Hf2B3 [Cmcm, #63] was studied in the bands' velocities (r²SCAN, with PBEsol's spin-orbit correction), where its plasma energy in r2SCAN, with any correction for spin-orbit coupling equals 4.21 eV.